Computed values

At the r²SCAN level, MgPdPt (space group Pnma, no. 62) shows a calculated E_gap with SO coupling of 0.00 eV.
According to r2SCAN+rVV10, VTeSe₄ (space group C2/m, no. 12) has a calculated E_gap with SO coupling of 0.00 eV.